Q: What does DFT (PBE) give for K$_{3}$YF$_{6}$ (potassium hexafluoroyttrate) (space group P2$_{1}$/c, monoclinic)?
A: The unit cell volume is 390.2 Å³, the number of atoms in the cell is 20 and the volume per atom is 19.51 Å³.

Task: estimate the DFT (PBEsol) result for cubic zinc sulfide.
Answer: unit cell volume (Z = 4) 154.1 Å³

Q: What does DFT (r2SCAN) give for Ti4SiBi2 (space group I4/mcm)?
A: The volume of the unit cell (28 atoms) is 546.3 Å³.

Q: What does DFT (PBEsol) give for MnFe7 (space group Fm-3m) (remark: doubtful)?
A: The volume of the unit cell (32 atoms) is 328.1 Å³.

Q: What does hybrid DFT (HSE06) give for magnesium aluminate spinel (space group Fd$\bar{3}$m, cubic)?
A: The unit-cell volume (56 atoms) is 527.0 Å³.

Q: What does DFT (r2SCAN) give for Sc$_{3}$TiC$_{2}$S$_{2}$ (space group P3m1, trigonal)?
A: The volume of the unit cell is 116.2 Å³, the number of atoms in the cell is 8 and the volume per atom is 14.53 Å³.

Task: estimate the DFT (r2SCAN) result for Cs$_{3}$BO$_{3}$ (cesium orthoborate) (space group Pbam, orthorhombic).
Answer: volume of the unit cell (Z = 8) 1274 Å³

Q: What does r2SCAN+SOC give for YSc$_{3}$ (space group P6$_{3}$/mmc, hexagonal)?
A: The conventional cell volume is 215.5 Å³ and the number of formula units Z is 2.

Task: estimate the WC result for Ba$_{5}$LiZn$_{4}$ (space group P4/mmm, tetragonal).
Answer: conventional cell volume 312.1 Å³ and number of atoms in the cell 10

Task: estimate the DFT (r2SCAN) result for ThHfO4 (space group P2/c).
Answer: unit cell volume (Z = 2) 162.8 Å³

Task: estimate the DFT (r2SCAN) result for Co$_{2}$InAg$_{3}$Cu$_{4}$ (space group Amm2, orthorhombic).
Answer: unit cell volume 283.7 Å³ and number of formula units Z 2

Task: estimate the BLYP result for Heusler LiPd2Ge (space group Fm-3m).
Answer: cell volume (16 atoms) 239.2 Å³

Task: estimate the DFT (r2SCAN) result for ScHfP$_{2}$ (space group R$\bar{3}$m, rhombohedral).
Answer: cell volume (hexagonal axes, Z = 3) 218.6 Å³ and volume per atom 18.22 Å³

Q: What does DFT (PBEsol) give for Hf3ZrN4 (space group Pm-3m)?
A: The unit cell volume is 91.50 Å³, the number of formula units Z is 1 and the volume per atom is 11.44 Å³.

Task: estimate the PET-OMat-S (machine-learned potential) result for BaBi$_{2}$O$_{6}$ (space group P$\bar{3}$1m, trigonal).
Answer: unit-cell volume (9 atoms) 165.0 Å³

Task: estimate the DFT (r2SCAN) result for antiperovskite La$_{3}$AlC.
Answer: volume of the conventional unit cell (Z = 1) 141.9 Å³

Q: What does DFT (PBE) give for rock-salt MgSe (space group Fm-3m)?
A: The unit cell volume is 167.1 Å³ and the number of atoms in the cell is 8.

Q: What does PET-MAD-S 1.6 (machine-learned potential) give for W$_{3}$AlMo$_{2}$N$_{6}$ (space group Cm, monoclinic)?
A: The cell volume V is 237.2 Å³ and the number of formula units Z is 2.

Q: What does DFT (r2SCAN) give for K3InP2 (space group Ibam)?
A: The cell volume is 755.3 Å³ and the number of atoms in the cell is 24.

Q: What does HISS give for Sr$_{2}$Ag$_{2}$Zn (space group C2/m, monoclinic)?
A: The cell volume is 282.7 Å³ and the number of formula units Z is 2.

Q: What does PBE0 give for Hg4ZnS2Te3 (space group R3m)?
A: The conventional cell volume (hexagonal axes) is 903.1 Å³ and the number of atoms in the cell is 30.

Task: estimate the DFT (r2SCAN) result for KBaHgBi (space group F$\bar{4}$3m, cubic).
Answer: unit cell volume (Z = 4) 595.5 Å³ and volume per atom 37.22 Å³

Q: What does DFT (r2SCAN) give for LiSrCuO2 (space group P4122)?
A: The cell volume is 283.8 Å³ and the number of formula units Z is 4.

Q: What does r2SCAN+U give for Ca$_{2}$Cu$_{3}$Mn$_{3}$Tc$_{8}$O$_{24}$ (space group Pm$\bar{3}$, cubic)?
A: The unit cell volume is 432.8 Å³ and the number of atoms in the cell is 40.